Calculated properties

At the RPA, on RPBE's structures level, a (100) slab of bunsenite (NiO) (sites: 2) shows an OH adsorption energy (RPA) of -0.20 eV.